Simulation summary

According to Boltzmann equation in r2SCAN+U, double perovskite strontium copper tungstate (remark: without scattering by spins) has a ratio of maximum to minimum directional lattice thermal conductivity at room temperature from the Boltzmann transport equation with r2SCAN+U of 1.10, a lattice thermal conductivity along the least conductive direction at room temperature (BTE, r2SCAN+U) of 2.39 W m⁻¹ K⁻¹ and an isotropically averaged lattice contribution to the thermal conductivity at room temperature (DFT+U, r2SCAN functional) of 2.55 W m⁻¹ K⁻¹. According to Boltzmann equation in r2SCAN+U, Mg3VO4 [P2/c, no. 13] (remark: without scattering by spins) has a ratio of maximum to minimum directional lattice thermal conductivity at room temperature from the Boltzmann transport equation with r2SCAN+U of 1.34, a lattice thermal conductivity along the least conductive direction at room temperature (BTE, r2SCAN+U) of 19.62 W m⁻¹ K⁻¹ and an isotropically averaged lattice contribution to the thermal conductivity at room temperature (DFT+U, r2SCAN functional) of 23.2 W m⁻¹ K⁻¹. At the Boltzmann equation in r2SCAN+U level, HfVO4 [C2/m, no. 12] (remark: without scattering by spins) shows a ratio of maximum to minimum directional lattice thermal conductivity at room temperature from the Boltzmann transport equation with r2SCAN+U of 1.77, a lattice thermal conductivity along the least conductive direction at room temperature (BTE, r2SCAN+U) of 5.55 W m⁻¹ K⁻¹ and an isotropically averaged lattice contribution to the thermal conductivity at room temperature (DFT+U, r2SCAN functional) of 7.47 W m⁻¹ K⁻¹.